1. cubic Hf₃Al₂N (space group P4₁32, #213): DFT (r2SCAN) D(EF) 0.57 per eV per atom
2. orthorhombic La₂Rh₃Sn₅ (space group Cmc2₁, #36): DFT (r2SCAN) D(EF) 0.52 per eV per atom
3. rhombohedral La₈As₃NTe₄ (space group R-3m, #166): r²SCAN+rVV10 D(EF) 0.41 per eV per atom
4. orthorhombic MgZr₅Ni₆ (space group Immm, #71): DFT (r2SCAN) D(EF) 0.80 per eV per atom
5. tetragonal NpIr₂Si₂ (space group P4/nmm, #129): DFT (r2SCAN) D(EF) 0.49 per eV per atom
6. trigonal Pt₂AuTe₃ (space group P-3m1, #164): DFT (r2SCAN) D(EF) 0.36 per eV per atom
7. orthorhombic LaRh₂Bi₃ (space group Pmc2₁, #26): DFT (r2SCAN) D(EF) 0.63 per eV per atom
8. monoclinic K₃CeSn₂Se₆ (space group C2/m, #12): r²SCAN+rVV10 D(EF) 0.56 per eV per atom